First-principles data

| Formula | Space group | Functional | Result |
|---|---|---|---|
| monoclinic AcSm2Rb3Te6 | C2/m, #12 | r2SCAN+rVV10 shifted to the HSE06 gap | RI (long-wavelength limit) 2.42; clamped-ion dielectric permittivity ε(∞) 5.86; RI at 589 nm 2.69; optical birefringence (λ → ∞) 0.141; birefringence Δn at 589 nm 0.246; E_onset (direct absorption, α = 1/μm) 2.74 eV |
| Bi2Mo2O7(TeO3)2 | P-1 | r²SCAN | mean Bi Bader volume 17.2 Å3; mean Mo Bader volume 9.1 Å3; mean Te Bader volume 17.4 Å3; mean O Bader volume 13.9 Å3 |
| Ca(BC4N4)2·3H2O | P-1 | r2SCAN+rVV10 | CBM effective mass 14.00 m_e |
| tetragonal Ga2Zr | I4_1/amd, #141 | r²SCAN | Vzz at the Zr nucleus -1.84 ×10²¹ V/m²; Zr quadrupolar asymmetry parameter ηQ 0.63; magnitude of the Zr quadrupole coupling constant 7.81 MHz; highest nuclear quadrupole resonance frequency of zirconium 2.20 MHz |